Q: What does r2SCAN give for AuCa<sub>2</sub>In<sub>3</sub> (space group Pmm2, orthorhombic)?
A: The energy above the convex hull is 44 meV atom⁻¹, the crystal binding energy relative to isolated atoms is 3.10 eV/atom, the total DOS at the Fermi energy is 0.31 per eV per atom, the bare Sommerfeld coefficient is 4.44 mJ/(mol K²), the mass density is 6.74 g/cm³ and the heat of formation with spin-orbit effects included is -0.644 eV/atom.